1. YZn2Al2 (Fmmm): PBEsol cell volume V 356.7 Å³, number of formula units Z 4
2. BaLaH2OF (P4/nmm): r2SCAN+rVV10 volume of the conventional unit cell (Z = 2) 213.4 Å³